V$_3$AuC [Pm-3m] was studied in r²SCAN, where its average Bader volume of V equals 9.9 Å^3, its average Bader volume of Au equals 23.8 Å^3 and its average Bader volume of C equals 11.2 Å^3.
Within r²SCAN, GdRu$_2$Si$_2$ [I4/mmm] is found to have an average Bader volume of Gd of 16.6 Å^3, an average Bader volume of Ru of 19.4 Å^3 and an average Bader volume of Si of 14.2 Å^3.
Within r2SCAN+rVV10, K$_2$ThCl$_8$ [C2/m] is found to have an average Bader volume of K of 21.3 Å^3, an average Bader volume of Th of 20.1 Å^3 and an average Bader volume of Cl of 34.2 Å^3.
CrAsSe [P2$_1$3] was studied in r²SCAN, where its average Bader volume of Cr equals 11.4 Å^3, its average Bader volume of As equals 22.4 Å^3 and its average Bader volume of Se equals 23.7 Å^3.
FrLiMgS$_2$ [I-4m2] was studied in r2SCAN+rVV10, where its average Bader volume of Fr equals 39.9 Å^3, its average Bader volume of Li equals 3.5 Å^3, its average Bader volume of Mg equals 6.2 Å^3 and its average Bader volume of S equals 37.9 Å^3.
InGa$_2$As$_3$ [Cc] was studied in r2SCAN+rVV10, where its average Bader volume of In equals 22.6 Å^3, its average Bader volume of Ga equals 16.8 Å^3 and its average Bader volume of As equals 29.8 Å^3.
Within r2SCAN+rVV10, C40H24N2Ni2O10 [P-1] is found to have an average Bader volume of N of 12.8 Å^3, an average Bader volume of H of 6.2 Å^3, an average Bader volume of Ni of 9.2 Å^3, an average Bader volume of C of 10.3 Å^3 and an average Bader volume of O of 15.9 Å^3.
Within r²SCAN, FePd$_4$Cu$_3$ [C2/m] is found to have an average Bader volume of Fe of 11.1 Å^3, an average Bader volume of Pd of 15.4 Å^3 and an average Bader volume of Cu of 11.8 Å^3.
calcite-type gallium borate [R-3c] was studied in r²SCAN, where its average Bader volume of Ga equals 6.9 Å^3, its average Bader volume of B equals 1.4 Å^3 and its average Bader volume of O equals 11.5 Å^3.
Within r²SCAN, Y2GaAl [P21/m] is found to have an average Bader volume of Y of 18.5 Å^3, an average Bader volume of Ga of 33.6 Å^3 and an average Bader volume of Al of 28.2 Å^3.
MnCoZn$_2$ [I4/mmm] was studied in r²SCAN, where its average Bader volume of Mn equals 11.9 Å^3, its average Bader volume of Co equals 12.8 Å^3 and its average Bader volume of Zn equals 13.3 Å^3.
Within r²SCAN, RbHg(OCN)$_3$ [Pnma] is found to have an average Bader volume of Rb of 26.1 Å^3, an average Bader volume of Hg of 21.3 Å^3, an average Bader volume of C of 6.7 Å^3, an average Bader volume of O of 20.5 Å^3 and an average Bader volume of N of 18.7 Å^3.
Sc$_2$FeIr$_9$ [P4/mmm] was studied in r²SCAN, where its average Bader volume of Sc equals 8.6 Å^3, its average Bader volume of Fe equals 9.1 Å^3 and its average Bader volume of Ir equals 16.6 Å^3.
HgZnS2 [Pna21] was studied in r²SCAN, where its average Bader volume of Hg equals 24.4 Å^3, its average Bader volume of Zn equals 13.3 Å^3 and its average Bader volume of S equals 26.2 Å^3.
Within r2SCAN+rVV10, Sn3SbTe2 [Immm] is found to have an average Bader volume of Sn of 25.5 Å^3, an average Bader volume of Sb of 33.1 Å^3 and an average Bader volume of Te of 36.0 Å^3.
LaPd$_3$Ga [Imma] was studied in r²SCAN, where its average Bader volume of La equals 22.2 Å^3, its average Bader volume of Pd equals 21.0 Å^3 and its average Bader volume of Ga equals 15.1 Å^3.
Li$_4$ZnReO$_6$ [C2] was studied in r²SCAN, where its average Bader volume of Li equals 2.9 Å^3, its average Bader volume of Zn equals 8.4 Å^3, its average Bader volume of Re equals 9.2 Å^3 and its average Bader volume of O equals 13.2 Å^3.
Sr2Ag3AuSn4 [P-4m2] was studied in r²SCAN, where its average Bader volume of Sr equals 20.9 Å^3, its average Bader volume of Ag equals 24.8 Å^3, its average Bader volume of Au equals 27.6 Å^3 and its average Bader volume of Sn equals 27.6 Å^3.
Within r²SCAN, MnRh3S4 [P-43m] is found to have an average Bader volume of Mn of 9.6 Å^3, an average Bader volume of Rh of 18.6 Å^3 and an average Bader volume of S of 22.7 Å^3.
Y$_6$PtBi$_2$ [P-62m] was studied in r2SCAN+rVV10, where its average Bader volume of Y equals 20.3 Å^3, its average Bader volume of Pt equals 42.4 Å^3 and its average Bader volume of Bi equals 44.6 Å^3.
Rb$_3$TlBi$_2$Se$_6$ [C2/m] was studied in r2SCAN+rVV10, where its average Bader volume of Rb equals 28.5 Å^3, its average Bader volume of Tl equals 22.0 Å^3, its average Bader volume of Bi equals 24.1 Å^3 and its average Bader volume of Se equals 36.4 Å^3.
Within r²SCAN, SrCoGe$_3$ [I4mm] is found to have an average Bader volume of Sr of 17.4 Å^3, an average Bader volume of Co of 15.0 Å^3 and an average Bader volume of Ge of 20.5 Å^3.
Within r2SCAN+U+rVV10, FrFeBr$_4$ [P2$_1$/c] is found to have an average Bader volume of Fr of 43.1 Å^3, an average Bader volume of Fe of 12.4 Å^3 and an average Bader volume of Br of 39.4 Å^3.
DyGa$_3$ [R-3m] was studied in r²SCAN, where its average Bader volume of Dy equals 16.8 Å^3 and its average Bader volume of Ga equals 19.6 Å^3.